Calculated properties

r²SCAN run on Cu2BeO4 [Pnma] finished: unit-cell volume (28 atoms) = 247.2 Å³
r²SCAN run on N3TaW2 [P-6m2] finished: unit-cell volume (Z = 1) = 62.62 Å³
r²SCAN run on Zr2Co [I4/mcm] finished: unit-cell volume = 223.4 Å³, number of atoms in the cell = 12
PET-MAD-S 1.6 (machine-learned potential) run on CSeZr2 [R-3m] finished: unit-cell volume (hexagonal axes, Z = 3) = 198.6 Å³, volume per atom = 16.55 Å³
r2SCAN+rVV10 run on AlGaSrTe4 [P4/nbm] finished: unit-cell volume (Z = 2) = 458.2 Å³
PET-OMat-S (machine-learned potential) run on cubic hafnium dihydride finished: unit-cell volume (Z = 4) = 105.1 Å³
r2SCAN+rVV10 run on ErS6Sb2Tl3 [C2/m] finished: unit-cell volume (24 atoms) = 609.6 Å³
PBEsol run on V2Fe3Al [P4/mmm] finished: unit-cell volume (6 atoms) = 68.06 Å³